Calculated properties

Crystal & Space group & System & Functional & Calculated band gap [eV] \\
\hline
NbHf3O8 & Cmmm, no. 65 & uniaxially strained by +4.5% along [010], zero transverse strain & optPBE-vdW & 0.00 \\
TaSrS3 & Pnma, no. 62 & - & DFT-HSE06 & 0.00 \\
ThBaNa2F8 & C2, no. 5 & - & DFT-HSE06 & 8.91 \\
Sr2(CN2)F2 & P-3m1 & - & DFT-HSE06 & 5.00 \\
NH4Al6(C3H6ON5)F20·H2O & P1, no. 1 & - & DFT-HSE06 & 5.76 \\
ordered NbTe1.5Se0.5 & P-6m2, no. 187 & - & DFT-HSE06 & 0.00 \\
Al3PdHf2 & R-3m, no. 166 & - & M06-SX & 0.00 \\
AgSbSiO5 & C2/c & - & DFT-HSE06 & 2.77 \\
NbSbO5 & Cc & - & DFT-HSE06 & 4.18 \\
NaGeB3 & Pnnm, no. 58 & - & DD-r2SCANH with spin-orbit coupling & 3.34 \\
PaBi2NaS6 & R3, no. 146 & - & r2SCAN+rVV10 & 1.76 \\
ordered ZnS0.5Se0.5 & P3m1, no. 156 & - & r2SCANh & 2.73 \\
AlAu5Hf & P4/mmm, no. 123 & at the lattice parameters of HfPt5Al & rSCAN & 0.00 \\
AlNbTi & P63/mmc, no. 194 & - & DFT-HSE06 & 0.00 \\
MgCd2Cl6 & C2/m & - & GW (G0W0 from PBE) & 5.83 \\
C15H9NO4S & P-1, no. 2 & - & DFT-HSE06 & 3.16 \\